DFT results

SevenNet-l3i5 (machine-learned potential) gives Mn3Ga (Pm) (remark: doubtful) a unit cell volume of 95.95 Å³ and a number of formula units Z of 2. r2SCAN+rVV10 gives Ga13TlTe20 (R3) a unit cell volume (hexagonal axes, 102 atoms) of 3222 Å³.